Simulation summary

Formula	Symmetry	System	measured	Theory	Result
NiB	Cmcm	-1.5% uniaxial strain along [010]	-	HISS	lowest zone-center optical phonon frequency (negative if imaginary) 210.9 cm⁻¹
Cs4OCl2	No. 139	-	-	DFT-PBEsol	lowest zone-center optical phonon frequency (negative if imaginary) -29.75 cm⁻¹
Ge9C	No. 160	+1.6% axial strain in the [0001] direction	-	DFT-PBEsol	lowest zone-center optical phonon frequency (negative if imaginary) 47.05 cm⁻¹
LaTiBiO6	P312	on the lattice of LaZrBiO6	-	SevenNet-l3i5 (machine-learned potential)	lowest zone-center optical phonon frequency (negative if imaginary) 41.10 cm⁻¹
chalcopyrite silver aluminium telluride	-	+0.8% axial strain in the [110] direction	-	DFT-PBEsol	lowest zone-center optical phonon frequency (negative if imaginary) 31.77 cm⁻¹
Ti4TaAg3	No. 123	-	-	DFT-HSE06	lowest zone-center optical phonon frequency (negative if imaginary) 47.93 cm⁻¹
HgZn4SSe4	R3m	-0.5% biaxial strain in the (10-10) plane	-	DFT-PBEsol	lowest zone-center optical phonon frequency (negative if imaginary) 21.23 cm⁻¹
In5As4Sb	I-4m2	-	-	PET-MAD-S 1.6 (machine-learned potential)	lowest zone-center optical phonon frequency (negative if imaginary) 40.00 cm⁻¹
YZrIn2	Fm-3m	-	-	HISS	lowest zone-center optical phonon frequency (negative if imaginary) 117.5 cm⁻¹
ordered CdSe0.6Te0.4	No. 160	+1.5% axial strain in the [0001] direction	-	DFT-HSE06	lowest zone-center optical phonon frequency (negative if imaginary) 22.92 cm⁻¹
InMoO4F	No. 12	-	-	PET-OMAD-S (machine-learned potential)	lowest zone-center optical phonon frequency (negative if imaginary) 18.92 cm⁻¹
rhombohedral BTO	No. 160	-	-	DFT-PBEsol	lowest zone-center optical phonon frequency (negative if imaginary) 163.3 cm⁻¹
ordered Na0.5Li0.5AuPbTe2	No. 3	-3% axial strain in the [100] direction	-	DFT-PBEsol	lowest zone-center optical phonon frequency (negative if imaginary) 26.65 cm⁻¹
scheelite-type lutetium orthovanadate	-	at 20 gigapascals	-	DFT-PBEsol	lowest zone-center optical phonon frequency (negative if imaginary) 123.5 cm⁻¹
CoCu3	No. 65	-	-	EAM (force field)	lowest zone-center optical phonon frequency (negative if imaginary) 111.0 cm⁻¹
scandium sesquisulfide	No. 167	-	-	DFT-PBEsol	lowest zone-center optical phonon frequency (negative if imaginary) 106.3 cm⁻¹; average lattice thermal conductivity at 300 K 5.726 W/m·K; lattice thermal conductivity perpendicular to the c axis at 300 K 4.971 W/m·K; κph ∥ c at 300 K 7.235 W/m·K; orientation-averaged phonon thermal conductivity at 300 K for isotopically pure material 5.741 W/m·K
GaGeSb2	No. 166	-	-	PET-OMat-S (machine-learned potential)	lowest zone-center optical phonon frequency (negative if imaginary) 85.48 cm⁻¹
In2TaAsO8	No. 65	-	-	HISS	lowest zone-center optical phonon frequency (negative if imaginary) -40.12 cm⁻¹
Zn2Al	No. 65	-	-	DFT-HSE06	lowest zone-center optical phonon frequency (negative if imaginary) 85.63 cm⁻¹
NaCaAlH6	No. 216	-	-	DFT-r2SCAN	lowest zone-center optical phonon frequency (negative if imaginary) -335.9 cm⁻¹; mean high-frequency relative permittivity 3.806; mean long-wavelength refractive index 1.951; ne − no 0.000
ErAu5	No. 216	-	-	SevenNet-0 (machine-learned potential)	lowest zone-center optical phonon frequency (negative if imaginary) -43.33 cm⁻¹
Sc3CoIn2	No. 123	-	-	HISS	lowest zone-center optical phonon frequency (negative if imaginary) 81.65 cm⁻¹
zinc-blende gallium(III) nitride	No. 216	biaxially strained by +1.2% in the (110) plane	unstrained GaN (zinc blende, F-43m): electronic permittivity 5.35 (single crystal, 300 K), refractive index 2.3 (infrared)	DFT-r2SCAN	lowest zone-center optical phonon frequency (negative if imaginary) 523.9 cm⁻¹; mean high-frequency relative permittivity 5.599; mean long-wavelength refractive index 2.366
LaCo2Ga2B	P4/mmm	-	-	DFT-r2SCAN	lowest zone-center optical phonon frequency (negative if imaginary) 113.6 cm⁻¹
Ca2LaTaO6	No. 148	biaxially strained by +0.8% in the (0001) plane	-	DFT-PBEsol	lowest zone-center optical phonon frequency (negative if imaginary) 117.4 cm⁻¹; mean high-frequency relative permittivity 4.433; mean long-wavelength refractive index 2.106; ne − no -0.012
Mg3BN3	P4/mmm	+2.4% uniaxial strain along [110]	-	DFT-r2SCAN	lowest zone-center optical phonon frequency (negative if imaginary) 146.1 cm⁻¹; average lattice thermal conductivity at 300 K 13.27 W/m·K; lattice thermal conductivity perpendicular to the c axis at 300 K 15.08 W/m·K; κph ∥ c at 300 K 9.653 W/m·K; orientation-averaged phonon thermal conductivity at 300 K for isotopically pure material 13.58 W/m·K
LaAuSO2	No. 4	-	-	DFT-r2SCAN	lowest zone-center optical phonon frequency (negative if imaginary) 46.00 cm⁻¹
V4GaGe	P4/mmm	+1% biaxial strain in the (001) plane	-	DFT-HSE06	lowest zone-center optical phonon frequency (negative if imaginary) 133.1 cm⁻¹
ordered PdSi0.25Ge0.75	No. 25	-	-	SevenNet-l3i5 (machine-learned potential)	lowest zone-center optical phonon frequency (negative if imaginary) -57.09 cm⁻¹
PdPb2	No. 140	-	-	DFT-HSE06	lowest zone-center optical phonon frequency (negative if imaginary) 53.00 cm⁻¹
ordered CdSe0.2Te0.8	No. 160	biaxially strained by -1% in the (0001) plane	-	DFT-r2SCAN	lowest zone-center optical phonon frequency (negative if imaginary) 20.87 cm⁻¹
CaLaPdAg	No. 216	-	-	MACE-MPA-0 (machine-learned potential)	lowest zone-center optical phonon frequency (negative if imaginary) 38.18 cm⁻¹